RbZr2(PO4)3 [R-3c], C on O's site, site 36f at 0.05 0.21 0.2 by r2SCAN with HSE06 band edges (remark: further charges may be stable) -> (2-/-) double acceptor level above the valence band 4.72 eV, (2-/-) double acceptor level below the conduction band 1.60 eV
monoclinic silicon(IV) selenide (SiSe2) [P21/c, monoclinic], silicon antisite on the selenium site, site 4e at 0.49 0.19 0.73 by DD-RSH-CAM -> (+/2+) double donor level above the valence band 0.59 eV, (+/2+) double donor level below the conduction band 3.27 eV, (0/+) donor level above the valence band 1.33 eV, (0/+) donor level below the conduction band 2.53 eV, (-/0) acceptor level above the valence band 2.66 eV, (-/0) acceptor level below the conduction band 1.20 eV
CdGaPS [R3m], P on S's site by r2SCAN with HSE06 band edges (remark: further charges may be stable) -> (-/0) acceptor level above the valence band 0.62 eV, (-/0) acceptor level below the conduction band 1.51 eV
cubic Sc2O3 [Ia-3], vacancy of O next to interstitial H by PBE0 (remark: at or just beyond a band edge in HSE06) -> (2-/-) double acceptor level above the valence band 6.14 eV, (2-/-) double acceptor level below the conduction band 0.31 eV